{"compound": "Re2VTi", "space_group": "Fm-3m", "method": "r2SCAN+rVV10", "mean atomic volume [Å³ per atom]": 14.2}
{"compound": "Al2GaPN4", "space_group": "I-42m", "method": "PBEsol", "mean atomic volume [Å³ per atom]": 11.0}
{"compound": "Cs3NiO2(O2)", "space_group": "P-1", "method": "r2SCAN+U", "mean atomic volume [Å³ per atom]": 26.4}
{"compound": "Fe5Ca2O10", "space_group": "C2/m", "method": "r2SCAN+U+rVV10", "mean atomic volume [Å³ per atom]": 12.3}
{"compound": "ordered TiTa0.5Nb0.5CuRu", "space_group": "Pmm2", "system": "2:2 superlattice", "method": "PBEsol", "mean atomic volume [Å³ per atom]": 14.6}
{"compound": "GaFeAs2", "space_group": "I-42d", "method": "r2SCAN", "mean atomic volume [Å³ per atom]": 22.1}
{"compound": "ordered Mg0.5Cd0.5Se", "space_group": "P-4m2", "method": "PET-MAD-S 1.6 (machine-learned potential)", "mean atomic volume [Å³ per atom]": 27.5}
{"compound": "Ir2PbS4", "space_group": "Fd-3m", "method": "r2SCAN", "mean atomic volume [Å³ per atom]": 21.2}